Calculated properties

Q: What does r2SCAN and r2SCAN+rVV10 give for Al(OH)2Br·2H2O (C2/c)?
A: The highest polar LO phonon frequency is 3756 cm⁻¹.

Q: What does r2SCAN and r2SCAN+rVV10 give for Ba2Sr2Bi2O (I4/mmm)?
A: The highest polar LO phonon frequency is 284 cm⁻¹.

Task: estimate the r2SCAN+U and HSE06 result for BaTb2NiO5 (Immm).
Answer: highest polar LO phonon frequency 796 cm⁻¹

Q: What does r²SCAN give for BaLa2F8 (C2/m)?
A: The highest polar LO phonon frequency is 462 cm⁻¹.

Task: estimate the r2SCAN+U+rVV10 and HSE06 result for CrOCl (Pmmn).
Answer: highest polar LO phonon frequency 699 cm⁻¹

Q: What does r²SCAN give for Cu4In3AlSe8 (P1)?
A: The highest polar LO phonon frequency is 352 cm⁻¹.

Task: estimate the r2SCAN+U and HSE06 result for RbFe(HPO3)2 (P63mc).
Answer: highest polar LO phonon frequency 2560 cm⁻¹

Task: estimate the r2SCAN and r2SCAN+rVV10 result for SbN2F5 (Immm).
Answer: highest polar LO phonon frequency 739 cm⁻¹

Task: estimate the r²SCAN result for Rb2NaHoF6 (I4/m).
Answer: highest polar LO phonon frequency 468 cm⁻¹

Q: What does r2SCAN and r2SCAN+rVV10 give for Ca2ZnBiSb (Cmc21)?
A: The highest polar LO phonon frequency is 245 cm⁻¹.

Task: estimate the r2SCAN and r2SCAN+rVV10 result for tin(IV) selenide (Fd-3m).
Answer: highest polar LO phonon frequency 245 cm⁻¹

Task: estimate the r2SCAN and r2SCAN+rVV10 result for La(H2PO2)3·H2O (P-1).
Answer: highest polar LO phonon frequency 3535 cm⁻¹

Q: What does r2SCAN and r2SCAN+rVV10 give for BiCuSe2 (Pnma)?
A: The highest polar LO phonon frequency is 210 cm⁻¹.

Task: estimate the r2SCAN+U and HSE06 result for AgV(SO4)2 (R-3).
Answer: highest polar LO phonon frequency 1267 cm⁻¹

Task: estimate the r²SCAN result for SnB2O3F2 (P31m).
Answer: highest polar LO phonon frequency 1203 cm⁻¹

Task: estimate the r²SCAN result for barium tetrafluoroborate (R-3m).
Answer: highest polar LO phonon frequency 1233 cm⁻¹

Task: estimate the r2SCAN and r2SCAN+rVV10 result for Ag2GeTe3 (Cmc21).
Answer: highest polar LO phonon frequency 240 cm⁻¹

Q: What does r2SCAN+U and HSE06 give for Magnéli phase Ti7O13?
A: The highest polar LO phonon frequency is 847 cm⁻¹.

Q: What does r2SCAN and r2SCAN+rVV10 give for MoSbOF9 (P21/c)?
A: The highest polar LO phonon frequency is 1097 cm⁻¹.

Q: What does r²SCAN give for Ca3SiO (Imma)?
A: The highest polar LO phonon frequency is 396 cm⁻¹.

Q: What does r2SCAN and r2SCAN+rVV10 give for CH3NH3AsO2·H2O (P21)?
A: The highest polar LO phonon frequency is 3384 cm⁻¹.

Q: What does r²SCAN give for RhNbO4 (I41md)?
A: The highest polar LO phonon frequency is 813 cm⁻¹.

Q: What does r²SCAN give for karrooite (magnesium dititanate)?
A: The highest polar LO phonon frequency is 904 cm⁻¹.

Q: What does r2SCAN+rVV10 and PBEsol+U give for Bi6MnTe10 (R-3m)?
A: The highest polar LO phonon frequency is 156 cm⁻¹.